{"compound": "NaMn₃(CO₃)₄", "space_group": "#155", "method": "r²SCAN+U", "average QTAIM atomic volume of Na [Å³]": 8.7, "average QTAIM atomic volume of Mn [Å³]": 9.4, "average QTAIM atomic volume of C [Å³]": 3.0, "average QTAIM atomic volume of O [Å³]": 13.7}
{"compound": "ScVSn", "space_group": "#129", "method": "r2SCAN", "average QTAIM atomic volume of Sc [Å³]": 12.7, "average QTAIM atomic volume of V [Å³]": 15.5, "average QTAIM atomic volume of Sn [Å³]": 33.5}